Within r2SCAN+rVV10, Cd3MgCsAs3 in Pmm2, no. 25 is found to have an energy above the ground-state hull of 1 meV per atom, a cohesive energy (E_coh) of 2.45 eV per atom and a volumetric mass density of 5.52 g/cc. Within r2SCAN+rVV10, C12H19N3O5 in C2 is found to have an energy above the ground-state hull of 173 meV per atom, a cohesive energy (E_coh) of 4.60 eV per atom and a volumetric mass density of 1.45 g/cc. BaSrY4Cu2O10 in Pmc21 was studied in r2SCAN meta-GGA, where its energy above the ground-state hull equals 21 meV per atom, its cohesive energy (E_coh) equals 6.12 eV per atom and its volumetric mass density equals 5.95 g/cc. Within r2SCAN+U+rVV10, RhCuRbCl6 in C2, no. 5 is found to have an energy above the ground-state hull of 53 meV per atom and a volumetric mass density of 3.21 g/cc. Np2LaRb3O9 in P-3m1, no. 164 was studied in r2SCAN meta-GGA, where its energy above the ground-state hull equals 22 meV per atom, its cohesive energy (E_coh) equals 5.63 eV per atom, its volumetric mass density equals 6.69 g/cc and its spin-orbit-corrected formation energy per atom equals -2.968 eV per atom. Mg4CaS5 in C2/m, no. 12 was studied in r2SCAN meta-GGA, where its energy above the ground-state hull equals 24 meV per atom, its cohesive energy (E_coh) equals 4.18 eV per atom and its volumetric mass density equals 2.64 g/cc. Within r2SCAN+rVV10, SmDyBr3 in C2/m (remark: 4f levels left out) is found to have an energy above the ground-state hull of 0.0 meV per atom and a volumetric mass density of 6.11 g/cc. Within r2SCAN meta-GGA, Li3Sc2PuSe6 in C2/m is found to have an energy above the ground-state hull of 10 meV per atom, a cohesive energy (E_coh) of 4.40 eV per atom, a volumetric mass density of 5.23 g/cc and a spin-orbit-corrected formation energy per atom of -1.789 eV per atom. Within r2SCAN+rVV10, C8H10MnN4O6 in P21/c, no. 14 is found to have an energy above the ground-state hull of 177 meV per atom, a cohesive energy (E_coh) of 4.87 eV per atom and a volumetric mass density of 1.97 g/cc. Within r2SCAN meta-GGA, CdCuCsF6 in Imma, no. 74 is found to have an energy above the ground-state hull of 0.0 meV per atom, a cohesive energy (E_coh) of 3.53 eV per atom and a volumetric mass density of 4.77 g/cc. C17H10F5FeNO in P21, no. 4 was studied in r2SCAN+rVV10, where its energy above the ground-state hull equals 418 meV per atom, its cohesive energy (E_coh) equals 5.18 eV per atom and its volumetric mass density equals 1.93 g/cc. Within r2SCAN+U, MnPo2O6 in P21/c, no. 14 is found to have an energy above the ground-state hull of 29 meV per atom, a volumetric mass density of 7.53 g/cc and a spin-orbit-corrected formation energy per atom of -1.244 eV per atom.